Calculated properties

Formula; Space group; Theory; λ_dip (reflectance) [nm]; Reflectivity at the dip wavelength [%]
monoclinic ordered Ta0.4Nb0.6; C2/m, monoclinic; r2SCAN meta-GGA; 560; 47
Ti6NbMo2; P-3m1; r2SCAN meta-GGA; 400; 52
rhombohedral BiCrS2; R-3m, rhombohedral; r2SCAN meta-GGA; 720; 35
rhombohedral InSnTe2; R-3m, rhombohedral; r2SCAN+rVV10; 420; 57
monoclinic La2C2O; C2/c, monoclinic; r2SCAN meta-GGA; 400; 12
RbEuS2; R-3m; r2SCAN+rVV10; 570; 11
tetragonal Sc5PdPt4; P4/mmm, tetragonal; r2SCAN meta-GGA; 440; 14
LaZnSn; P-6m2; r2SCAN meta-GGA; 580; 45
cubic KSrB12; Fm-3m, cubic; r2SCAN meta-GGA; 690; 3
hexagonal HfTe2; P6_3mc, hexagonal; r2SCAN+rVV10; 450; 22
tetragonal MnPt3; I4/mmm, tetragonal; r2SCAN meta-GGA; 610; 62
La2Ni4SbP3; P-4m2; r2SCAN meta-GGA; 400; 37
tetragonal YZrGa; P4/nmm, tetragonal; r2SCAN meta-GGA; 440; 45
orthorhombic TbOsB4; Pbam, orthorhombic; r2SCAN meta-GGA; 710; 37
Y2AgAu; Fm-3m; r2SCAN meta-GGA; 460; 25
orthorhombic SrAg2GaGe; Imm2, orthorhombic; r2SCAN meta-GGA; 660; 49
orthorhombic Sc6MgNi5; Cmmm, orthorhombic; r2SCAN meta-GGA; 580; 35
V5SiC2; I4/mcm; r2SCAN meta-GGA; 400; 45
monoclinic Ca3Ag2Ge4; C2/m, monoclinic; r2SCAN meta-GGA; 520; 41
orthorhombic SrAuAl2; Cmcm, orthorhombic; r2SCAN meta-GGA; 580; 47
tetragonal Sc4MgHf; P4/mmm, tetragonal; r2SCAN meta-GGA; 400; 43
tetragonal Sc2MgNi3; P4/mmm, tetragonal; r2SCAN meta-GGA; 480; 37
tetragonal Mn2Al; I4/mmm, tetragonal; r2SCAN meta-GGA; 420; 44
hexagonal PtAgZn6; P-6m2, hexagonal; r2SCAN meta-GGA; 560; 45